Calculated properties

[r²SCAN with HSE06 band edges] Ho2Si4CN6 (P2_1/c, #14), vanadium dopant on a holmium site, Wyckoff position 4e at (0.16, 0.09, 0.42): unpaired electron count excluding 4f shells at charge +2 = 0.00, unpaired electron count excluding 4f shells at charge +1 = 1, unpaired electron count excluding 4f shells at charge 0 = 2, unpaired electron count excluding 4f shells at charge -1 = 3
[r²SCAN, from the elastic constants] CdGaPS (Pca21): vL (polycrystal) = 5.05 km/s, polycrystalline transverse sound velocity = 2.68 km/s, Debye characteristic temperature from elastic data = 314 K
[r²SCAN+D3(BJ)-ATM] Cs2BrClF4 (P2/m, #10): relative permittivity εr (electronic contribution, averaged over directions) = 2.259, mean long-wavelength refractive index = 1.503
[HSE06] MoSiC2 (Pmn2_1, #31) (remark: doubtful: it includes the strain energy of another functional's geometry): formation energy = 0.39 eV atom⁻¹
[r²SCAN] Ni3In2S2 (R-3m, #166): plasma frequency = 3.13 eV, RMS Fermi velocity = 3.82 ×10⁵ m/s, ρ0 × λ = 20.4 ×10⁻¹⁶ Ω m², plasma frequency along the direction where it is lowest = 2.28 eV, maximum Drude plasma frequency = 3.48 eV, ρλ along the most favorable axis = 16.7 ×10⁻¹⁶ Ω m²
[r²SCAN] BaPd4Sn2 (I4/mcm, #140): CIELAB lightness = 74, CIELAB a* = 5, b* (CIELAB color) = 12, colour coordinate C* (CIELAB) = 13
[r²SCANh] TlCuMg17Cd5S24 (P1, #1): calculated band-gap energy = 1.83 eV
[HSE06+SOC] NbMo2Se6, neutral vacant selenium site (next to 3 Mo) in a sheet, supercell size: 27 atoms: total spin magnetic moment of the cell = 0.998 μ_B, highest spin magnetic moment among all atomic sites = 0.391 μ_B, magnitude of the largest atomic orbital magnetic moment = 0.147 μ_B